DFT results

Q: What does r2SCAN+U give for monoclinic NiIr3O6 [P2/m, #10]?
A: The unit cell volume (10 atoms) is 110.2 Å³.

Task: estimate the SevenNet-0 (machine-learned potential) result for theta-Al2Cu.
Answer: unit cell volume (12 atoms) 177.3 Å³

Task: estimate the DFT-HSE06 result for orthorhombic SrCu2O3 [Cmmm, #65].
Answer: cell volume V 159.7 Å³, number of atoms in the cell 12 and volume per atom 13.31 Å³

Task: estimate the DFT-PBEsol result for InGaAl2Sb4 [P-42m].
Answer: unit-cell volume 242.2 Å³ and number of atoms in the cell 8

Q: What does DFT-r2SCAN give for monoclinic Ca4SnGeP4 [Cm, #8]?
A: The cell volume V (20 atoms) is 470.5 Å³ and the volume per atom is 23.52 Å³.

Q: What does PBE+D4 give for tetragonal CuSe3 [P4/mmm, #123]?
A: The volume of the conventional unit cell is 83.64 Å³, the number of atoms in the cell is 4 and the volume per atom is 20.91 Å³.

Task: estimate the vdW-DF-cx result for trigonal yttrium monoiodide [P-3m1, #164].
Answer: unit-cell volume 136.7 Å³ and number of atoms in the cell 4

Q: What does DFT-PBEsol give for PbTi2HfO6 [P4/mmm]?
A: The volume of the unit cell is 113.2 Å³ and the number of atoms in the cell is 10.

Task: estimate the r2SCAN+rVV10 result for orthorhombic chromyl fluoride [Fmm2, #42].
Answer: unit cell volume (20 atoms) 278.8 Å³

Q: What does PET-OMat-S (machine-learned potential) give for orthorhombic HgCd3O4 [Pmmm, #47]?
A: The cell volume V is 112.3 Å³ and the number of formula units Z is 1.

Task: estimate the DFT-r2SCAN result for triclinic Bi8CuSi7O28 [P1, #1].
Answer: volume of the unit cell (44 atoms) 599.7 Å³

Q: What does DFT-PBEsol give for Li2CaZnSb2 [P-4m2]?
A: The unit-cell volume is 150.4 Å³ and the number of formula units Z is 1.

Q: What does DFT-r2SCAN give for tetragonal Zr2FeIr [P4/mmm, #123]?
A: The conventional cell volume is 68.88 Å³ and the number of formula units Z is 1.

Task: estimate the DFT (LDA) result for hexagonal YNiSb [P6_3/mmc, #194].
Answer: unit-cell volume 118.2 Å³ and number of atoms in the cell 6

Task: estimate the PBE+D3(BJ) result for monoclinic WMo3S6Te2 [Pm, #6].
Answer: unit-cell volume 230.3 Å³ and number of formula units Z 1

Task: estimate the DFT-PBE result for SnHfGe2 [R3m].
Answer: volume of the conventional unit cell (hexagonal axes) 355.4 Å³ and number of formula units Z 3